Within HSE06, substitutional Sn on the Al or In site at the In₀.₅Al₀.₅As/InP(001) heterointerface (impurity sheet density 1.43×10¹⁴ cm⁻²) is found to have a segregation energy (from the interior of InP) of -0.14 eV, a segregation energy (from the interior of In0.5Al0.5As) of -0.02 eV and a partition energy (inside In0.5Al0.5As less inside InP) of -0.12 eV.
Within HSE06, HfMg₄Ge₃O₁₂ (space group P-1) is found to have a calculated band gap of 5.06 eV.
non-crystalline 78.7HfO₂–12.4Al₂O₃–9ZrO₂ (mol%) was studied in r2SCAN+rVV10 (remark: a learned potential made the glass), where its density equals 8.01 g/cm³.
Within r2SCAN, Sc2Ag4In (space group R-3m) is found to have a states at the Fermi level of 0.45 per eV per atom.
WV (space group P2₁/m) was studied in r2SCAN, where its electrons per atom (filled shells, V 3d) equals 3.9, its band centre from the Fermi level (filled shells, V 3d) equals -1.46 eV, its electrons per atom (filled shells, W 5d) equals 5.1 and its band centre from the Fermi level (filled shells, W 5d) equals -2.44 eV.
Within r2SCAN, MnSc₄Ge₈ (space group Pmm2) is found to have a volume of 18.2 Å³ per atom.
Y₃LaTe₆ (space group P2₁/m) was studied in r2SCAN + SOC, where its r2SCAN gap with the coupling equals 0.42 eV.
A substitutional aluminum impurity at the silicon site in MgBa₂Si₂O₇ (space group P-42₁m) was studied in r2SCAN with HSE06 band edges (remark: further charges may be stable), where its emission width at 300 K (electron capture at charge 0) equals 0.71 eV.
Cr3GaC (space group Pm-3m) was studied in r2SCAN, where its interband ε2 (3 eV) equals 20 and its interband ε2 (5 eV) equals 14.
UCa₂K₃O₆ (space group C2/m) (at T = 600 K) was studied in r2SCAN+U, where its median free path (heat carriers) equals 12 nm, its median speed (heat carriers) equals 2.9 km/s and its median lifetime (heat carriers) equals 4.0 ps.
AgCeKS₃ (space group Cmcm) was studied in r2SCAN+rVV10, where its field gradient Vzz (Ce) equals -7.66 ×10²¹ V/m² and its field gradient's asymmetry (Ce) equals 0.99.
Within HSE06, the copper self-interstitial in CuNdS₂ (space group P2₁/c) (remark: 4f levels left out) is found to have a transition level above valence band (+1/0) of 2.05 eV, a transition level below conduction band (+1/0) of 0.02 eV, a transition level above valence band (0/-1) of 2.06 eV and a transition level below conduction band (0/-1) of 0.00 eV.
In₂Te₅ (space group I4/m) was studied in HSE06, where its electronic permittivity equals 12.0, its refractive index equals 3.46, its birefringence equals 0.596, its reflectance below the gap equals 0.305 and its electronic polarisability equals 45.3 Å³ per formula unit.
V6CrFe5 (space group Immm) was studied in r2SCAN, where its mean Bader charge (V) equals 0.74 e, its mean Bader charge (Cr) equals -0.35 e and its mean Bader charge (Fe) equals -0.81 e.
CuNpSbO (space group P4/nmm) (+5.4% [110]/[001] shear strain) was studied in r2SCAN+SOC, where its net moment equals 0.79 μB per atom.
Within r2SCAN, a dilute P solute in ScAg2Al (space group Fm-3m) (remark: it replaces Ag; with a chemical potential of -0.07 eV for the replaced atom) is found to have a heat of solution from its element of -0.68 eV.
Within r2SCAN, Os₂YK₃O₉ (space group P-3m1) is found to have a sizes of spin moments (with spin-orbit coupling, Os) of 0.27 μB.
Ag3SO4F (space group P-43m) (-3.6% biaxial strain in the (001) plane) was studied in SevenNet-0 (machine-learned potential), where its energy relative to the unstrained cell equals 1.742 meV/atom and its mean in-plane stress, positive in tension equals -0.784 GPa.
Within r2SCAN, SnIrBaGe₂ (space group I4mm) is found to have a field gradient Vzz (Ba) of 1.34 ×10²¹ V/m², a field gradient's asymmetry (Ba) of 0.00, a quadrupole coupling size (Ba) of 7.63 MHz, a highest NQR line (Ba) of 3.82 MHz, a field gradient Vzz (Sn) of -14.8 ×10²¹ V/m² and a field gradient's asymmetry (Sn) of 0.00.
Within r2SCAN, NaLaHgF6 (space group P3) is found to have a volume of 13.5 Å³ per atom.
Cu₂Ag₄Sc₂B (space group I4/mmm) was studied in SevenNet-0 (machine-learned potential), where its energy of formation equals -0.08 eV per atom.
Within strained cells' stresses (r2SCAN), BN (space group P6₃/mmc) (temperature: 300, bands: hse06, carriers: holes, doping: 19) is found to have a longitudinal modulus, as AMSET was given it of 253 GPa.
PuYLi₂S₄ (space group P2/m) was studied in r2SCAN, where its energy above hull equals 10 meV/atom, its cohesive energy equals 4.80 eV/atom, its density equals 4.70 g/cm³ and its formation energy with spin-orbit coupling equals -2.003 eV/atom.
hexagonal Hf(0001) covered by hexagonal Ti₂AlC(0001) was studied in r2SCAN+rVV10, where its work of separation equals 4.14 J/m², its shortest distance across equals 2.81 Å and its contact potential equals 0.19 eV.
cubic KHgF₃(100) covered by rhombohedral Ti₈C₅(0001) was studied in r2SCAN+rVV10, where its shortest distance across equals 2.10 Å and its interface dipole equals 0.57 eV.
C₁₂H₁₀CoKN₁₀ (space group C2/c) was studied in r2SCAN+rVV10 shifted to the HSE06 gap, where its onset of direct absorption at 1 per μm equals 5.99 eV, its calculated onset above band gap equals 0.13 eV, its onset of direct absorption at 10 per μm equals 6.51 eV, its direct absorption at 589 nm equals 0.00 per μm and its efficiency of an ideal solar cell 0.5 μm thick by direct absorption equals 0.0 %.
CrCu₂S₄ (space group P-42m) (at T = 600 K) was studied in r2SCAN+rVV10, where its frequency below which heat is carried (50%) equals 49 cm-1 and its frequency below which heat is carried (90%) equals 139 cm-1.
Mg₇Ba₆H₂₆ (space group Immm) was studied in r2SCAN, where its energy of formation equals -0.49 eV per atom.
Within r2SCAN+rVV10, Ti₂Zr₂LaBa₃N₈ (space group P4mm) is found to have a least plasma energy over polarisations of 1.90 eV, a ratio of the second-greatest to the greatest of the three principal plasma energies of 1, a share of sunlight that a flat surface absorbs of 75 %, a transmittance of daylight through a film 10 nm thick of 73 %, a plasmonic quality −ε1/ε2 at 1550 nm of 1.51 and a reflectance at 1550 nm of 53 %.
WMnCoO₆ (space group P-31c) was studied in r2SCAN+U shifted to the HSE06 gap, where its refractive index at 589 nm (across c) equals 2.69 and its refractive index at 589 nm (along c) equals 2.46.
PbCuDy (space group P6₃mc) was studied in HSE06, where its undoped Seebeck coefficient (300 K) equals -11 μV/K, its undoped Seebeck coefficient (600 K) equals -20 μV/K and its undoped Seebeck coefficient (900 K) equals -26 μV/K.
Within HSE06, a titanium interstitial defect in 2H-WSe₂ (remark: further charges may be stable) is found to have a zero phonon line (hole capture at charge +1) of 1.10 eV, a relaxation energy (hole capture at charge +1) of 0.05 eV, an emission peak if radiative (hole capture at charge +1) of 1.05 eV and an emission width at 300 K (hole capture at charge +1) of 0.12 eV.